First-principles data

PtSiS (space group No. 61)
functional: r2SCAN+rVV10
volume of the unit cell: 394.3 Å³
number of atoms in the cell: 24
volume per atom: 16.43 Å³

CoSe (cobalt monoselenide) (space group No. 194)
functional: GGA-PBEsol
unit-cell volume (4 atoms): 55.77 Å³
volume per atom: 13.94 Å³

CdHfB (space group No. 164)
functional: r2SCAN meta-GGA
cell volume V (Z = 2): 94.20 Å³

Ti (titanium) (space group No. 225)
functional: DFT-LDA
unit cell volume (4 atoms): 64.13 Å³